Calculated properties

According to r²SCAN+rVV10, SbN2Te2 [C2/m, No. 12] has an imaginary part of the interband dielectric function at 0.5 eV of 3.7, an imaginary part of the interband dielectric function at 0.75 eV of 2.9, an imaginary part of the interband dielectric function at 1 eV of 2.2, an imaginary part of the interband dielectric function at 1.25 eV of 4.5, an imaginary part of the interband dielectric function at 1.5 eV of 3.4 and an imaginary part of the interband dielectric function at 2 eV of 2.2.